Crystal & Space group & Functional & Maximum longitudinal piezoelectric modulus e [C/m2] & Maximum longitudinal piezoelectric strain coefficient [pC/N] & Highest piezoelectric d constant for shear deformation [pC/N] & Magnitude of the hydrostatic piezoelectric coefficient dh [pC/N] & Maximum g33 over all directions [mV m/N] & Maximum k_t² [%] \\
\hline
Ba4 O12 Ta2 W1 & R3m, #160 & DFT (r2SCAN) & 0.43 & 3.8 & 7.5 & 1.6 & 8.2 & 0.2 \\